Computed values

La₃Pd₂Rh₂Sn₄ [Immm, orthorhombic] by r²SCAN => real part of the dielectric function at 633 nm 2.5, imaginary part of the dielectric constant at a wavelength of 633 nm 13
Ca3SiN [Pm-3m] by r²SCAN => real part of the dielectric function at 633 nm 3.2, imaginary part of the dielectric constant at a wavelength of 633 nm 1.7
V4AlSn [P4/mmm] by r²SCAN => real part of the dielectric function at 633 nm 14, imaginary part of the dielectric constant at a wavelength of 633 nm 25
La₂MgRh₂ [P4/mbm, tetragonal] by r²SCAN => real part of the dielectric function at 633 nm -0.59, imaginary part of the dielectric constant at a wavelength of 633 nm 23
AlCa [Pbcm, orthorhombic] by r²SCAN => real part of the dielectric function at 633 nm -6.0, imaginary part of the dielectric constant at a wavelength of 633 nm 17
Mg₃SnZn₂ [P4/mmm, tetragonal] by r²SCAN => real part of the dielectric function at 633 nm -17, imaginary part of the dielectric constant at a wavelength of 633 nm 13
CuMgNi [Imma, orthorhombic] by r²SCAN => real part of the dielectric function at 633 nm -12, imaginary part of the dielectric constant at a wavelength of 633 nm 18
MnNi3Zn2 [P4/mmm] by r²SCAN => real part of the dielectric function at 633 nm -5.8, imaginary part of the dielectric constant at a wavelength of 633 nm 15
AuGaSc₂ [Fm-3m, cubic] by r²SCAN => real part of the dielectric function at 633 nm 4.0, imaginary part of the dielectric constant at a wavelength of 633 nm 12
MoPd₂Pt [I4/mmm, tetragonal] by r²SCAN => real part of the dielectric function at 633 nm 4.3, imaginary part of the dielectric constant at a wavelength of 633 nm 46
AlC₂Ta₄Zn [P-6m2, hexagonal] by r²SCAN => real part of the dielectric function at 633 nm -1.6, imaginary part of the dielectric constant at a wavelength of 633 nm 16
Al₄InPt₃Sr₂ [P-4m2, tetragonal] by r²SCAN => real part of the dielectric function at 633 nm -11, imaginary part of the dielectric constant at a wavelength of 633 nm 17